Simulation summary

With PET-OMat-S (machine-learned potential), we obtain for cubic chromium silver zinc selenide Cr4AgZnSe8 in F-43m, #216 a unit cell volume (Z = 4) of 1207 Å³. With r2SCAN meta-GGA, we obtain for cubic intermetallic CdPd2Zn in Fm-3m, #225 a unit-cell volume of 248.4 Å³ and a number of formula units Z of 4. Calculations on monoclinic Rb3(OH)3·2H2O in Pm, #6 with r2SCAN+rVV10 yield a conventional cell volume of 180.3 Å³ and a number of formula units Z of 1. With PET-MAD-S 1.6 (machine-learned potential), we obtain for hexagonal close-packed Al a unit-cell volume of 32.01 Å³ and a number of atoms in the cell of 2.